Calculated properties

* ScMg2Rh3 (space group P-3m1): r2SCAN mean Bader charge (Sc) 1.56 e, mean Bader charge (Mg) 1.58 e, mean Bader charge (Rh) -1.57 e
* β-GaS (space group P6₃/mmc, hexagonal): r²SCAN+rVV10 field gradient Vzz (Ga) -8.47 ×10²¹ V/m², field gradient's asymmetry (Ga) 0.00, quadrupole coupling size (Ga) 35.0 MHz, highest NQR line (Ga) 17.5 MHz, field gradient Vzz (S) -5.67 ×10²¹ V/m², field gradient's asymmetry (S) 0.00
* Ba2Ni3Si5 (space group Ibam): r2SCAN reflectance (450 nm) 40 %, reflectance (550 nm) 43 %, reflectance (633 nm) 43 %, reflectance (650 nm) 44 %
* ZnFe(PO₄)₂ (space group P2₁/m, monoclinic), for T = 300 K: r²SCAN+U cubic forces at classical thermal displacements percent of harmonic 16, four phonon percent of heat carrying phonons scattering 13, tunnelling percent of conductivity 11
* IrAl₂ (space group Immm, orthorhombic): PBEsol density of states within about 0.2 eV of the Fermi level 0.183 states/eV per atom, mean Fermi velocity 7.767 10⁵ m/s, shear modulus (Hill average) 119.9 GPa, Young's modulus (Hill average) 298.2 GPa, Poisson's ratio (Hill average) 0.244, longitudinal speed of sound in a polycrystal 6.026 km/s
* Y₃GaAl₃P₇ (space group R3m, rhombohedral): r2SCAN (remark: doubtful) hole mass (harmonic mean over directions) 0.529 m_e
* ordered Mg₀.₇₅Zn₀.₂₅Se (space group P-43m, cubic), antisite selenium on the zinc sublattice: r²SCAN+rVV10 with HSE06 band edges transition level above valence band (+2/+1) 0.39 eV, transition level below conduction band (+2/+1) 2.86 eV, transition level above valence band (+1/0) 0.87 eV, transition level below conduction band (+1/0) 2.38 eV, transition level above valence band (0/-1) 2.21 eV, transition level below conduction band (0/-1) 1.04 eV
* MgAu₃In (space group Cm, monoclinic): r2SCAN states at the Fermi level per eV per atom of its element (Au 5d) 0.054, states at the Fermi level per eV per atom of its element (In 5s) 0.10, states at the Fermi level per eV per atom of its element (In 5p) 0.32
* Li₈SiO₆(10-10) slab (space group P6₃cm, hexagonal), top layer Li, then LiO, from the bulk band edges: r2SCAN surface ionization energy 4.91 eV
* ZrTi3Ni2 (space group C2/m): r2SCAN states at the Fermi level per eV per atom of its element (Zr 4d) 0.78, states at the Fermi level per eV per atom of its element (Ti 3d) 0.92, states at the Fermi level per eV per atom of its element (Ni 3d) 0.34
* LaGaOSe2 (space group Pca21), at 600 K: r2SCAN frequency below which heat is carried in 100 nm grains (50%) 54 cm-1, frequency below which heat is carried in 100 nm grains (90%) 271 cm-1
* SrHfO₃ (space group Pnma, orthorhombic): r2SCAN vibrational free energy (50 K) 55 meV/atom, vibrational free energy (100 K) 53 meV/atom, vibrational free energy (200 K) 41 meV/atom, vibrational free energy (298 K) 20 meV/atom, vibrational free energy (600 K) -81 meV/atom, vibrational free energy (1000 K) -272 meV/atom
* LaYS₂F₂ (space group P4mm, tetragonal): r2SCAN energy above hull 32 meV/atom, cohesive energy 5.99 eV/atom, density 5.16 g/cm³
* ordered In₀.₂Ga₀.₈P₀.₆Sb₀.₄ (space group Imm2, orthorhombic): r2SCAN density 4.940 g/cm³, mean distance to the nearest neighbour 2.469 Å, lattice constant a 4.089 Å, lattice constant b 4.114 Å, lattice constant c 29.18 Å, mean distance from the P site to its 4 nearest neighbours 2.444 Å
* ScSe (space group P6₃/mmc, hexagonal): r2SCAN density 4.98 g/cm³, energy above competing phases 27 meV/atom, states at Fermi level 0.58 per eV per atom
* Rb₂MnSe₃ (space group Cmcm, orthorhombic): HSE06 calculated gap of one spin 2.45 eV
* ordered ZnS₀.₅Te₀.₅ (space group Cm, monoclinic), neutral interstitial hydrogen atom, simulation box of 36 atoms: PBEsol largest shift of a host atom 0.698 Å
* Y₃MoO₆ (space group R-3, rhombohedral): CHGNet 0.3.0 (machine-learned potential) elastic constant C44 35.89 GPa, Poisson's ratio (Hill average) 0.354, longitudinal speed of sound in a polycrystal 5.519 km/s, transverse speed of sound in a polycrystal 2.623 km/s, elastic Debye temperature 359.2 K
* C₁₅H₁₅F₂NO₃ (space group P-1, triclinic): HSE06 calculated band gap 3.76 eV
* LuAsS₂ (space group Cm, monoclinic): LDA calculated smallest direct gap 1.123 eV
* CsTl2HCl4 (space group Fmm2): r²SCAN shifted to the HSE06 gap+SOC refractive index at long wavelengths 1.96, electronic permittivity 3.82, refractive index at 589 nm 2.04, birefringence at long wavelengths 0.239, birefringence at 589 nm 0.287, onset of direct absorption at 1 per μm 3.00 eV
* Ca₃MgTe₄(001) slab (space group P4/mmm, tetragonal), top layer MgTe, then CaTe and, on the other side, top layer CaTe, then CaTe and CaTe: r²SCAN+rVV10 mean surface energy 0.38 J/m², mean tensile surface stress averaged over directions 0.3 N/m
* Y₂InGa₂ (space group P4/mbm, tetragonal): r2SCAN resistivity times mean free path along worst axis 19.4 ×10⁻¹⁶ Ω m²
* Y₂MgPt₂ (space group P4/mbm, tetragonal): r2SCAN shear modulus 31.0 GPa, Young's modulus 83.9 GPa, Poisson ratio 0.36, density 8.92 g/cm³, hydrostatic bulk modulus 96.5 GPa, universal anisotropy index 0.57